DFT results

Zr2Nb3Ru (P63/mmc), 99Ru Mössbauer spectrum
functional: r²SCAN
isomer shift against Ru metal (Ru): 0.21 mm/s
quadrupole coupling (Ru): 0.58 mm/s
field gradient Vzz (Ru): 7.48 ×10²¹ V/m²
field gradient's asymmetry (Ru): 0.00

FeRu2Rh9 (#123), 99Ru Mössbauer spectrum
functional: r²SCAN
isomer shift against Ru metal (Ru): -0.08 mm/s
quadrupole coupling (Ru): -0.06 mm/s
field gradient Vzz (Ru): -0.82 ×10²¹ V/m²
field gradient's asymmetry (Ru): 0.22

YRuSi3 (#107), 99Ru Mössbauer spectrum
functional: r²SCAN
isomer shift against Ru metal (Ru): -0.11 mm/s
quadrupole coupling (Ru): -0.20 mm/s
field gradient Vzz (Ru): -2.63 ×10²¹ V/m²
field gradient's asymmetry (Ru): 0.00

V2RuRh (#38), 99Ru Mössbauer spectrum
functional: r²SCAN
isomer shift against Ru metal (Ru): 0.07 mm/s
quadrupole coupling (Ru): 0.14 mm/s
field gradient Vzz (Ru): 1.81 ×10²¹ V/m²
field gradient's asymmetry (Ru): 0.98

double perovskite Ba2TmRuO6, 99Ru Mössbauer spectrum
functional: r²SCAN
isomer shift against Ru metal (Ru): 0.07 mm/s
quadrupole coupling (Ru): 0.00 mm/s

PtRu2O6 (#164), 99Ru Mössbauer spectrum
functional: r²SCAN
isomer shift against Ru metal (Ru): -0.25 mm/s
quadrupole coupling (Ru): 1.19 mm/s
field gradient Vzz (Ru): 15.3 ×10²¹ V/m²
field gradient's asymmetry (Ru): 0.38

Tl6RuF12 (#2), 99Ru Mössbauer spectrum
functional: r²SCAN
isomer shift against Ru metal (Ru): -0.33 mm/s
quadrupole coupling (Ru): 1.36 mm/s
field gradient Vzz (Ru): 17.6 ×10²¹ V/m²
field gradient's asymmetry (Ru): 0.38

Sc4RuInGa2 (#166), 99Ru Mössbauer spectrum
functional: r²SCAN
isomer shift against Ru metal (Ru): -0.02 mm/s
quadrupole coupling (Ru): 0.45 mm/s
field gradient Vzz (Ru): 5.85 ×10²¹ V/m²
field gradient's asymmetry (Ru): 0.00